ZnGaAlO4 (P3m1); r2SCAN; conventional cell volume (7 atoms) 71.89 Å³; volume per atom 10.27 Å³
MgCuAl intermetallic (P-62m); r2SCAN; volume of the conventional unit cell (Z = 3) 145.1 Å³; volume per atom 16.12 Å³